{"formula": "Ga4MgMnSe8", "sg": "P-4", "xc": "r²SCAN+rVV10", "root mean square atomic displacement (Se, ∥ c, 298 K) [Å]": 0.110, "u_rms,⊥c(Se, 298 K) [Å]": 0.107}
{"formula": "As2Ga7Sb5", "sg": "I-4m2", "case": "V_Sb^{×} (site 2 of 3), 28-site supercell, all Δμ = 0 relative to the elemental phases", "xc": "PET-OMat-S (machine-learned potential)", "E_f [eV]": 2.54}
{"formula": "F6Hg3MoTe2", "sg": "C2/m", "xc": "r²SCAN+U+rVV10", "ΔE_hull [meV per atom]": 0.0, "crystal density [g/cm3]": 7.41, "E_form (SOC) [eV/atom]": -1.696}
{"formula": "F6Tl2W", "sg": "P2_1/c", "xc": "HSE06", "calculated electronic band gap [eV]": 2.24}
{"formula": "SbSiTe3", "sg": "R-3", "case": "at 600 K", "xc": "r²SCAN+rVV10", "a-axis lattice thermal conductivity of a single 100 nm grain [W/m-K]": 1.1, "lattice thermal conductivity along the b axis within a single 100 nm grain [W/m-K]": 1.1, "single-grain lattice thermal conductivity κl (c axis, 100 nm grain) [W/m-K]": 0.30}
{"formula": "Cu(110) (Fm-3m) on a K2Te(110) (Fm-3m) substrate, lattice match 3", "xc": "r²SCAN+rVV10", "remark": "this method failed a lab check: work of separation", "W_sep [J m⁻²]": 0.789}
{"formula": "AsKLi2", "sg": "R3m", "xc": "MVS", "me* [m0]": 0.28}
{"formula": "GeLiTe3V", "sg": "P2_1/m", "xc": "r²SCAN+rVV10", "me* [m0]": 10.00}
{"formula": "AgLa5", "sg": "P4/mmm", "case": "+3% biaxial strain parallel to (110), zero out-of-plane strain", "xc": "HSE06", "calculated electronic band gap [eV]": 0.00}
{"formula": "BaIn6Ga2", "sg": "P4/mmm", "xc": "r²SCAN", "ε2^inter(3 eV)": 11, "ε2^inter(5 eV)": 2.1}
{"formula": "BaMgTe2O7", "sg": "Ama2", "xc": "r²SCAN shifted to the HSE06 gap", "direct absorption edge (α = 1 μm⁻¹) [eV]": 4.15, "calculated optical absorption onset relative to Eg [eV]": 0.34, "direct absorption edge (α = 10 μm⁻¹) [eV]": 4.87, "direct-transition absorption coefficient α(589 nm) [per μm]": 0.00, "ideal solar conversion efficiency of a 0.5 micron thick PV cell without phonon-assisted absorption [%]": 0.0}
{"formula": "tungsten trioxide(101) slab", "sg": "Pbcn", "case": "top layer 0.5 W (out of WO), then W0.5O (out of WO), 2 O, 2 O, WO, WO and 2 O, from the bulk band edges", "xc": "HSE06", "VBM depth below vacuum [eV]": 9.33}
{"formula": "C10H10FeN12O2", "sg": "P2_1/c", "xc": "r²SCAN+rVV10", "atomic volume [A^3/atom]": 9.3}
{"formula": "AuPdZn6", "sg": "P4/mmm", "xc": "r²SCAN", "⟨q_Bader⟩(Pd) [e]": -0.64, "⟨q_Bader⟩(Au) [e]": -0.89, "⟨q_Bader⟩(Zn) [e]": 0.25}
{"formula": "Cs3Ta2S11", "sg": "P21/c", "xc": "r²SCAN", "r²SCAN bandgap excluding SOC [eV]": 1.91}
{"formula": "Ti10GaSb6", "sg": "P-31m", "xc": "r²SCAN", "worst-axis ρ0λ [×10⁻¹⁶ Ω m²]": 40.9}